Calculated properties

crystal, space group, system, theory, remark, result
tetragonal Al2LiAsSe2, I-4m2, -, r2SCAN+rVV10, -, K_0 52 GPa
Mg2SnGeN4, Pmn21, "Ge vacancy, in equilibrium with the phases into which the crystal would decompose", r2SCAN with HSE06 band edges, -, defect formation energy E^f for a mid-gap Fermi level 5.24 eV
tetragonal AlN, P4_2/mnm, Al monovacancy, r2SCAN with HSE06 band edges, -, photoluminescence linewidth at 300 K for recombination of a conduction-band electron with the defect in charge state -2 0.58 eV
monoclinic ThRb3Br7, Cm, -, r2SCAN+rVV10, -, mean Bader atomic volume of rubidium 29.1 Å3; mean Bader atomic volume of thorium 21.1 Å3; mean Bader atomic volume of bromine 41.6 Å3
cubic Mn23Lu6, Fm-3m, -, DFT (r2SCAN), -, EFG V_zz (Lu) 11.0 ×10²¹ V/m²; EFG asymmetry (Lu) 0.00; Lu quadrupolar coupling constant C_Q (absolute value) 925 MHz; highest-frequency Lu NQR line 198 MHz
orthorhombic ZrNiBa2S5, Cmc2_1, -, r2SCAN+rVV10, -, spacing between the uppermost valence band and the next one of like spin 0.07 eV
monoclinic CdSiAsP, Cc, Si monovacancy, r2SCAN with HSE06 band edges, -, unpaired-electron count n_unp at a net charge of +2 0.00; unpaired-electron count n_unp at a net charge of +1 1; unpaired-electron count n_unp at a net charge of 0 0.00; unpaired-electron count n_unp at a net charge of -2 0.00; unpaired-electron count n_unp at a net charge of -3 1; unpaired-electron count n_unp at a net charge of -4 0.00
orthorhombic V10BaO15, Cmce, -, r2SCAN+U shifted to the HSE06 gap, -, n_a(589 nm) 3.00; refractive index at 589 nm for light polarized along b 2.86; n_c(589 nm) 3.66
hexagonal Bi2VSc6, P-62m, -, r2SCAN + SOC, -, m_orb(V) for M ∥ c -0.022 μ_B; μ_orb of V (spins ∥ a) -0.025 μ_B
La6Sb2AsSe3, C2/m, -, r2SCAN+rVV10, -, centre of gravity of the occupied Se 4p states with respect to the Fermi energy -4.27 eV
La6GeSe5, C2/m, -, r2SCAN+rVV10, -, Re(ε) at 633 nm 2.6; imaginary permittivity ε″ at 633 nm 5.5
monoclinic BiRbP2S6, P2_1, -, r2SCAN+rVV10, -, P–S nearest-neighbor distance 1.97 angstrom; Bi–S nearest-neighbor distance 2.77 angstrom; Rb–S nearest-neighbor distance 3.27 angstrom
hexagonal ordered GaTe0.5Se0.5, P-6m2, -, HSE06+D3, -, min. optical phonon freq. at Γ (imag. as negative) 13.37 cm-1
hexagonal Sr3Ba3Sb4As2, P-62m, -, r2SCAN+rVV10, -, E_hull 40 meV per atom; cohesive energy (E_coh) 3.69 eV/atom; mass density 4.81 g cm⁻³; formation energy with SOC -1.204 eV/atom
Ba4BiAsO, I4mm, -, r2SCAN+rVV10, -, K_0 37 GPa
amorphous Al0.5Si0.5O0.968N0.521, -, -, r2SCAN+rVV10, a learned potential made the glass, mean Born effective charge of aluminum 2.77 e; mean Born effective charge of nitrogen -2.20 e; mean Born effective charge of oxygen -1.88 e; mean Born effective charge of silicon 3.17 e
RbSbTe2, R-3m, -, r2SCAN+rVV10, -, V/N 36.8 Å3/atom
scheelite-type MoEuO4, -, 300 K, DFT (r2SCAN), -, third-order force as a percentage of the second-order force for classical thermal displacements 17; four-phonon share of heat-carrying phonon scattering in per cent 4; wave-like tunneling share of κ_L in percent 8
monoclinic ordered W0.5Mo0.5S0.5Te1.5, Pm, "neutral S monovacancy (next to 2 Mo and 1 W), 24-atom supercell", rVV10, -, DOS near E_F (about ±0.4 eV) 0.421 states/eV per atom
P6_3/mmc NiAs(10-10)/Fm-3m LiCl(100) interface, -, -, r2SCAN+rVV10 with HSE06 band edges, this method failed a lab check: a barrier's change between two metals on one substrate, electron injection barrier 4.98 eV; hole injection barrier 2.91 eV
tetragonal Pt4FeY2Si3, P-4m2, -, DFT (r2SCAN), -, plasma frequency 3.68 eV; root-mean-square Fermi velocity 5.23 ×10⁵ m/s; bulk resistivity × electron mean free path 19.4 ×10⁻¹⁶ Ω m²; smallest intraband plasma frequency 0.88 eV; maximum plasma energy ħω_p 4.47 eV; best-axis ρλ 13.2 ×10⁻¹⁶ Ω m²
monoclinic RuNi2Y4, C2/m, -, DFT (r2SCAN), -, "ε″ (interband, 0.5 eV) 55; ε″ (interband, 0.75 eV) 43; ε″ (interband, 1 eV) 33; ε″ (interband, 1.25 eV) 24; ε″ (interband, 1.5 eV) 19; ε″ (interband, 2 eV) 18"
tetragonal RuLaGeF, P4/nmm, -, DFT (r2SCAN), -, CIELAB lightness 70; a* 1; color parameter b* 8; chroma C* 8
hexagonal ZnPtSr, P6_3/mmc, lattice parameters set to BaPtZn values, DFT (r2SCAN), without LO-TO splitting, highest optical phonon frequency at Γ 169 cm-1